rhombohedral NaN3, initial space group R3m | vdW-DF-C09 | energy relative to the R-3m phase 0.04 meV/atom
C14 Laves phase ScTc2 (P63/mmc, #194) | DFT-r2SCAN | mass per unit volume 7.95 g/cc | energy of cohesion 5.84 eV/atom | DOS(EF) 1.05 per eV per atom
cubic Cu3S2 (Pn-3m, #224) | DFT-r2SCAN | magnetic moment per atom 0.00 μB/atom
CoSeO3·H2O (P-1) | r2SCAN+U | mass per unit volume 3.27 g/cc
LuScO3 (R-3) | DFT-PBE | heat of formation -3.48 eV/atom
tetragonal Ga2Al2PSb3 (P-4m2, #115) | DFT-PBEsol (remark: without LO-TO splitting) | ω_max(Γ) 351 cm-1
trigonal Hf2CO (P-3m1, #164) | SevenNet-0 (machine-learned potential) | heat of formation -1.75 eV/atom
B1 BaSe, uniaxial [111] strain of +3.6% | DFT-PBEsol | hole conductivity effective mass (directional harmonic mean) 0.465 m_0 | total energy per atom referenced to zero strain 6.053 meV/atom | stress along the uniaxial loading direction (positive for tension) 1.597 GPa
CaCr3O4 (Pm-3n) | r2SCAN+U | average volume per atom 11.4 Å³/atom
SmCo3B2 (P6/mmm), no spin | DFT-PBE (remark: 4f levels left out) | computed bandgap 0.00 eV
TlGaSeTe (P3m1), sheet, 1 layer | PBE+D3(BJ) | energy of cleavage 0.31 J m⁻²
rhombohedral ZrTiGe2 (R-3m, #166) | DFT-PBEsol | ρ(300 K) 42.4 uOhm cm
cubic NaSrYWO6 (F-43m, #216) | DFT-r2SCAN | mass per unit volume 5.70 g/cc | energy relative to competing phases 71 meV/atom | energy of cohesion 6.10 eV/atom
cubic ZnCr2O4 (Fd-3m, #227) | DFT-r2SCAN | mass per unit volume 5.39 g/cc | energy relative to competing phases -57 meV/atom | energy of cohesion 5.11 eV/atom; vs experiment: density 5.3 g/cm³ (cubic spinel, specific gravity)
monoclinic Li4CrTiO6 (C2, #5) | DFT-r2SCAN | magnetic moment per atom 0.17 μB/atom
rhombohedral AgNO3 (R-3c, #167) | PBE+D3 (remark: doubtful) | average electron effective mass 3.29 m_0